| compound | symmetry | theory | mean distance from the Pd site to its 12 nearest neighbours [Å] |
|---|---|---|---|
| PdPt5 | C2/m | DFT (PBEsol) | 2.761 |